DFT results

With r2SCAN meta-GGA, we obtain for double perovskite HfMgLa$_2$O$_6$ a closest Hf–O contact distance of 2.07 angstrom, a closest Mg–O contact distance of 2.10 angstrom and a closest La–O contact distance of 2.39 angstrom. Calculations on PbO2 (space group Fm-3m) with TM yield a formation energy from the elements of -0.90 eV/atom. Measurements on PbO2 (rutile, P42/mnm) find a formation enthalpy of -277 kJ/mol (298 K). With r2SCAN meta-GGA, we obtain for Ga$_2$Ni$_6$Tm$_3$ (space group Im$\bar{3}$m) a bulk elastic modulus of 118 GPa. With Boltzmann equation in the hybrid HSE06, we obtain for Cu$_2$SO$_4$ (space group Fddd) (temperature: 300) (remark: relaxed again to an a axis 10% longer than its try's) an average phonon linewidth as a percentage of frequency at room temperature from a BTE calculation at the HSE06 level of 21.31 %.